Simulation summary

When Si3GeC4 [P-43m] is calculated with PET-OMAD-S+D3(BJ) (machine-learned potential), the cell volume is 84.18 Å³ and the number of formula units Z is 1.